r2SCAN+rVV10 predicts that NaCeSe2 (R-3m) has a calculated smallest valence-to-conduction band separation at the same k-point of 0.89 eV. r2SCAN+rVV10 gives SbPoCl (P63mc) an E_exfol of 24.3 meV Å⁻², an E_exfoliation of 125 meV per atom, a work function difference ΔΦ between the two faces of the monolayer of 1.68 eV and a geometric thickness of one layer (without vdW radii) of 3.36 Å. r2SCAN+rVV10 predicts that C10H14CdN4O4 (P-1) has a max. phonon frequency of 3269 1/cm, an arithmetic mean of the phonon frequencies of 1104 1/cm, a TD derived from the average phonon frequency of 2117 K, a largest frequency gap in the phonon band structure of 1412 1/cm, an E_ZPE of 205.2 meV per atom and a specific heat cv at 298 K of 0.882 J g⁻¹ K⁻¹. DFT-HSE06 gives GeTeO4 (P21/m) a calculated smallest valence-to-conduction band separation at the same k-point of 5.06 eV and a calculated band gap including spin-orbit coupling of 4.72 eV. r2SCAN+rVV10 predicts that C8H15AlN4O8P2 (P-1) has a second-order elastic constant C45 of -0.8 GPa, a second-order elastic constant C46 of 2.9 GPa and a second-order elastic constant C56 of -3.4 GPa. DFT-r2SCAN predicts that YSbF8 (P21/m) has an electron Fröhlich coupling constant of 4.74, an electron polaron binding energy of 237 meV, an electron-polaron mass m_pol of 3.2 m0, a hole Fröhlich coupling constant of 19.1 and a mean energy of the longitudinal polar phonons of 47 meV. r2SCAN+U gives LiVHP3O10 (P2/c) an average Li Bader charge of 0.94 e, an average V Bader charge of 2.08 e, an average H Bader charge of 0.67 e, an average P Bader charge of 3.89 e and an average O Bader charge of -1.54 e. DFT-r2SCAN gives YAl3N4 (Cm) a second-order elastic constant C11 of 263 GPa, a second-order elastic constant C12 of 108 GPa, a second-order elastic constant C13 of 121 GPa, a second-order elastic constant C22 of 300 GPa, a second-order elastic constant C23 of 109 GPa and a second-order elastic constant C33 of 282 GPa. DFT-HSE06 gives the In 3d5/2 core level of In7GaP8 (F-43m) a binding energy relative to the valence band maximum of 441.07 eV. DFT-r2SCAN gives BaTiBi3 (10-10) (P63/mmc) (19.5 Å film) a mean nearest-neighbour distance of 3.020 Å, a height difference between the highest and lowest nuclei in the film of 17.82 Å and a separation of the closest pair of atoms of 2.843 Å. DFT-r2SCAN predicts that Mg2TiO3 (P-3m1) has a calculated density of 4.21 g/cc, an energy relative to competing phases of 116 meV per atom, an atomization energy per atom of 5.57 eV atom⁻¹ and a total DOS at the Fermi energy of 0.15 per eV per atom. DFT-r2SCAN predicts that InAlWO6 (P-31c) (-2.4% biaxial strain in the (11-20) plane) has an a-axis length of 4.926 Å, a cell length c of 8.973 Å, a calculated density of 7.275 g/cc, a mean nearest-neighbour distance of 1.914 Å, a shortest O–X distance (X in the first shell) of 1.868 Å and a longest O–neighbour distance in the first coordination sphere of 1.929 Å.